{"compound": "Mg2NbPd3", "space_group": "P4/mmm", "method": "PET-OMat-S (machine-learned potential)", "conventional cell volume [Å³]": 97.31, "number of formula units Z": 1}
{"compound": "NiSi", "space_group": "#65", "method": "MACE-MPA-0 (machine-learned potential)", "conventional cell volume [Å³]": 44.52, "number of atoms in the cell": 4, "volume per atom [Å³]": 11.13}